| Formula | Space group | System | Theory | Calculated E<sub>g</sub> [eV] |
|---|---|---|---|---|
| hexagonal NbSTe | P-6m2 | using the TiSTe cell parameters | HSE06 | 0.0 |
| MgHfF6 | Fm-3m | - | HSE06 | 9.8 |
| K2CrTe2 | C2/m | - | r²SCAN | 0.0 |
| orthorhombic sodium amide | Pmmn | - | HSE06 | 3.6 |